First-principles data

- Sb1 Sc4 Te3 (100) surface (space group I4/mmm), 11.6 Å thick film: HISS density of states within about 0.2 eV of the Fermi level 0.498 states/eV per atom
- Ac1 In1 S2 (space group P2<sub>1</sub>/m): r²SCAN (remark: without LO-TO splitting) highest zone-center phonon frequency 276 cm⁻¹
- Fm-3m Rb2Se(111) on I4/mcm Ba3SiO5(110): r2SCAN+rVV10 work of separation 0.75 J/m², shortest distance across 2.53 Å, interface dipole -0.54 eV
- Cu1 Ni2 Y5 (space group I4/mcm): r²SCAN formation energy -0.21 eV per atom
- In1 Na1 Te2 (space group I4/mcm): r2SCAN+rVV10 shifted to the HSE06 gap theoretical onset above band gap 1.00 eV, onset of direct absorption at 10 per μm 2.58 eV, direct absorption at 589 nm 0.12 per μm, efficiency of an ideal solar cell 0.5 μm thick by direct absorption 8.9 %
- Ca1 F6 Ga1 Li1 (space group P-31c): r²SCAN bulk modulus 71 GPa
- ZrNi on c-BN(110): r²SCAN interface energy 2.95 J/m²
- Ba8 Bi5 Br1 (space group I-4): r2SCAN+rVV10 field gradient Vzz (Br) 0.63 ×10²¹ V/m², field gradient's asymmetry (Br) 0.00, quadrupole coupling size (Br) 4.69 MHz, highest NQR line (Br) 2.34 MHz
- elemental fluorine (space group R-3m): HSE06+D3 lowest optical phonon at the zone centre (negative if imaginary) 38.00 cm⁻¹
- As4 Ca2 Pt1 Rh3 (space group P-4m2): r²SCAN field gradient Vzz (Ca) 0.29 ×10²¹ V/m², field gradient's asymmetry (Ca) 0.05, quadrupole coupling size (Ca) 0.287 MHz, highest NQR line (Ca) 0.061 MHz
- ytterbium(II) borohydride (space group P4<sub>2</sub>/m): HSE06 theoretical least direct gap 3.40 eV, theoretical band gap with spin-orbit coupling 2.77 eV, theoretical least direct gap with spin-orbit coupling 2.78 eV
- rhombohedral dibismuth tritelluride (space group R-3m): vdW-DF-cx net magnetic moment 0.00 μB per atom
- Ti3Co2Ir (space group P4/mmm): r2SCAN + spin-orbit coupling orbital moments (spins along c, Co) 0.042 μB, orbital moments (spins along c, Ir) -0.005 μB, orbital moments (spins along a, Co) 0.039 μB
- Ag2 Mg2 O6 Te1 (space group C2/m): r²SCAN electronic permittivity 3.65, ionic permittivity 3.11, refractive index 1.91, birefringence 0.087, reflectance below the gap 0.098, electronic polarisability 17.0 Å³ per formula unit
- Ag3 Mg2 O6 Ru1 (space group C2/m): r²SCAN theoretical least direct gap 0.83 eV
- Y6AsP3Se2 (space group C2/m): r²SCAN field gradient Vzz (As) 0.98 ×10²¹ V/m², field gradient's asymmetry (As) 0.37, quadrupole coupling size (As) 7.37 MHz, highest NQR line (As) 3.77 MHz, field gradient Vzz (Se) -0.75 ×10²¹ V/m², field gradient's asymmetry (Se) 0.09
- Na2Ru(OH)6 (space group P-3): r2SCAN+rVV10 energy above hull 11 meV/atom, cohesive energy 3.95 eV/atom, density 3.14 g/cm³
- WPt4 (space group I4/m): PET-OMat-S (machine-learned potential) volume 15.5 Å³ per atom
- Ag2 Ga2 Se3 Te1 (space group C2): r2SCAN and r2SCAN+rVV10 (remark: signs depend on the cell's orientation) ions' part of the Pockels coefficient (r32) -0.71 pm/V, ions' part of the Pockels coefficient (r43) -0.57 pm/V, ions' part of the Pockels coefficient (r63) -0.51 pm/V, ions' part of the Pockels coefficient (r52) -0.43 pm/V, ions' part of the Pockels coefficient (r41) -0.21 pm/V, ions' part of the Pockels coefficient (r12) 0.80 pm/V
- Cu2 In2 S5 Zn1 (space group Cm), valence-band holes: r2SCAN + spin-orbit coupling (remark: The undoped crystal's own electrons and holes change the coefficient by 10 μV/K or more up to 10¹⁹ per cm³ at 600 K and up to 10²⁰ at 900 K, and the second set's often at heavier doping and lower temperature too. Those values, of which some even have their sign reversed, hang on the gap, and on giving electrons and holes the same relaxation time. r2SCAN usually makes a gap too narrow. HSE06 gives these bands a gap of 1.17 eV) Seebeck coefficient at 900 K (doping 1e+18 per cm³) -130 μV/K, Seebeck coefficient at 900 K (doping 1e+19 per cm³) 25 μV/K, Seebeck coefficient at 900 K (doping 1e+20 per cm³) 245 μV/K, Seebeck coefficient at 900 K (doping 1e+21 per cm³) 109 μV/K
- B2 O5 Sr1 Zn1 (space group C2), temperature: 600 K: r²SCAN frequency below which heat is carried (50%) 51 cm-1, frequency below which heat is carried (90%) 171 cm-1
- rutile TiO2 (space group P42/mnm), Mg on Ti's site next to a vacancy of O: HSE06 (remark: sensitive to the host's soft mode; shallow levels aren't counted) lowest stable charge -1 e
- Cr1 Se8 Ta3 (space group P-6m2): r2SCAN+rVV10 net magnetic moment 0.07 μB per atom
- Ag1 Hf2 Pd9 (space group P4/mmm): r²SCAN permittivity at 633 nm (ε1) 21, permittivity at 633 nm (ε2) 27